Computed values

r²SCAN run on TaRh (P4/nmm) finished: volume of the unit cell = 64.31 Å³, number of atoms in the cell = 4
PBE run on PtNiGeSi (Pm) finished: volume of the unit cell = 117.2 Å³, number of formula units Z = 2
MACE-MPA-0 (machine-learned potential) run on Mg₂ZnO₃ (Immm, no. 71) finished: volume of the unit cell (12 atoms) = 117.7 Å³, volume per atom = 9.808 Å³
PBEsol run on Pb₂HgS₂Se (P3m1, no. 156) finished: volume of the unit cell = 147.8 Å³, number of formula units Z = 1
r²SCAN run on In₃Ga₂N₅ (C2/m, no. 12) finished: volume of the unit cell (20 atoms) = 228.4 Å³
r²SCAN run on BaCu₅AuP₂ (P4/mmm, no. 123) finished: volume of the unit cell (9 atoms) = 151.5 Å³
WC run on MgZrPd₂ (P6₃/mmc, no. 194) finished: volume of the unit cell (8 atoms) = 141.5 Å³
r²SCAN run on TiPtRu₂Si₄ (Pm, no. 6) finished: volume of the unit cell = 114.8 Å³, number of atoms in the cell = 8
r²SCAN run on TiTaSi (I4/mmm, no. 139) finished: volume of the unit cell (Z = 4) = 198.6 Å³
PET-OMAD-S (machine-learned potential) run on Mg₄SeTe₃ (R3m, no. 160) finished: volume of the unit cell (hexagonal axes) = 754.2 Å³, number of formula units Z = 3
r²SCAN run on SrScMg₂ (P4/mmm, no. 123) finished: volume of the unit cell (Z = 1) = 117.4 Å³
PBEsol run on LiCaZn₃Al₄ (P4/mmm, no. 123) finished: volume of the unit cell (9 atoms) = 153.2 Å³
B3LYP run on SrMg₇Hg₈O₁₆ (C2/m, no. 12) finished: volume of the unit cell = 935.0 Å³, number of formula units Z = 2
r²SCAN run on ZrTi₃CrMn₃Fe₄ (R3m, no. 160) finished: volume of the unit cell (hexagonal axes, Z = 3) = 503.3 Å³, volume per atom = 13.98 Å³
vdW-DF-cx run on strontium hafnate (Pnma, no. 62) finished: volume of the unit cell (20 atoms) = 271.4 Å³
PET-MAD-S 1.6 (machine-learned potential) run on ScPb₂TaS₆ (Fm-3m, no. 225) finished: volume of the unit cell = 929.9 Å³, number of formula units Z = 4